When hexagonal HfZrCo$_6$B$_4$ [P6/mmm, #191] is calculated with r2SCAN, the net magnetic moment is 0.00 μB/formula unit. We ran r2SCAN on schreibersite (Fe$_3$P) and found that its net magnetic moment is 6.97 μB/formula unit. We ran r2SCAN on orthorhombic Na$_2$CoO$_3$ [Cmme, #67] and found that its net magnetic moment is 0.00 μB/formula unit. When Li3RuZn2 [P4/mmm] is calculated with r2SCAN, the net magnetic moment is 0.00 μB/formula unit. We ran r2SCAN+U on rhombohedral MnVO$_2$ [R-3m, #166] and found that its net magnetic moment is 0.00 μB/formula unit. When orthorhombic Ba$_3$RhO [Pnma, #62] is calculated with r2SCAN+rVV10, the net magnetic moment is 0.00 μB/formula unit. We ran r2SCAN on tetragonal Ti$_2$MoTl [P4/mmm, #123] (remark: the magnetic order is undecided) and found that its net magnetic moment is 0.00 μB/formula unit. We ran WC on orthorhombic MnFePtNi [Pmmm, #47] (remark: another spin order may be lower) and found that its net magnetic moment is 7.01 μB/formula unit.